Computed values

We ran DFT-PBE on nickel monosilicide (space group P6$_{3}$/mmc, No. 194) and found that its cell volume V (Z = 2) is 51.49 Å³.

When NaAg7Ta8O24 (space group R3) is calculated with DFT-r2SCAN, the cell volume V (hexagonal axes, 120 atoms) is 1450 Å³.

We ran r2SCAN+rVV10 on Bi2In2Te5 (space group P-3m1) and found that its cell volume V (Z = 1) is 294.2 Å³ and its volume per atom is 32.69 Å³.

When Y2TiAl3 (space group R-3m) is calculated with DFT-r2SCAN, the cell volume V (hexagonal axes) is 377.6 Å³ and the number of atoms in the cell is 18.

We ran rVV10 on C$_{11}$H$_{13}$ClN$_{2}$O (space group P$\bar{1}$, No. 2) and found that its cell volume V is 528.7 Å³, its number of atoms in the cell is 56 and its volume per atom is 9.441 Å³.

We ran DFT-r2SCAN on BiPa$_{4}$Te$_{3}$ (space group Im$\bar{3}$m, No. 229) and found that its cell volume V is 448.2 Å³, its number of formula units Z is 2 and its volume per atom is 28.01 Å³.

We ran CHGNet 0.3.0 (machine-learned potential) on Sr4MgZr3O10 (space group I-4m2) and found that its cell volume V (Z = 2) is 632.0 Å³ and its volume per atom is 17.56 Å³.

We ran r2SCAN+rVV10 on Sn$_{2}$Sb$_{2}$Se$_{5}$ (space group P$\bar{3}$m1, No. 164) and found that its cell volume V is 243.2 Å³ and its number of formula units Z is 1.

We ran r2SCAN+rVV10 on KInGeTe$_{4}$ (space group I$\bar{4}$, No. 82) and found that its cell volume V (14 atoms) is 515.8 Å³.

We ran rVV10 on ZrSnS$_{2}$Se$_{2}$ (space group Cm, No. 8) and found that its cell volume V is 306.3 Å³ and its number of atoms in the cell is 12.

When ZrW$_{2}$N$_{3}$ (space group I4/mmm, No. 139) is calculated with DFT-PBE, the cell volume V is 129.9 Å³ and the number of atoms in the cell is 12.

We ran r2SCAN+rVV10 on CuCo2Se3 (space group P-3m1) and found that its cell volume V (48 atoms) is 836.6 Å³.

We ran DFT-PBEsol on PbFCl-type BaFI and found that its cell volume V (6 atoms) is 168.0 Å³.

When Ta6WB7 (space group C2/m) is calculated with DFT-PBEsol, the cell volume V (28 atoms) is 327.2 Å³ and the volume per atom is 11.69 Å³.

We ran DFT-HSE06 on TlTaS$_{3}$ (space group Pnma, No. 62) and found that its cell volume V is 483.8 Å³ and its number of atoms in the cell is 20.

When Li$_{2}$VO$_{2}$(PO$_{4}$) (space group Pna2$_{1}$, No. 33) is calculated with DFT-r2SCAN, the cell volume V (Z = 4) is 406.0 Å³ and the volume per atom is 10.15 Å³.